Computed values

We ran PBEsol+DMFT on G-phase MnAl12 and found that its linear specific heat coefficient γ is 7.58 mJ/(mol K²). When MnB4 (space group No. 58) (+1.5% uniaxial strain along [001], other dimensions held) is calculated with PBEsol+DMFT, the linear specific heat coefficient γ is 10.300 mJ/(mol K²). We ran PBEsol+DMFT on Ta4CrFe3 (space group No. 139) (I4/mmm order with 50% unlike pairs) and found that its linear specific heat coefficient γ is 38.880 mJ/(mol K²). We ran PBEsol+DMFT on Co2Cu4AgPt (space group No. 25) and found that its linear specific heat coefficient γ is 92.00 mJ/(mol K²). We ran PBEsol+DMFT on Co3Si(001) surface (space group No. 63) (5.5 Å film) and found that its linear specific heat coefficient γ is 78.84 mJ/(mol K²). We ran PBEsol+DMFT on SrCuF6 (space group No. 166) and found that its linear specific heat coefficient γ is 29.408 mJ/(mol K²). When Sc2TaCo3 (space group No. 123) is calculated with PBEsol+DMFT, the linear specific heat coefficient γ is 24.804 mJ/(mol K²). When Au3Pd (space group No. 194) is calculated with PBEsol+DMFT, the linear specific heat coefficient γ is 2.628 mJ/(mol K²).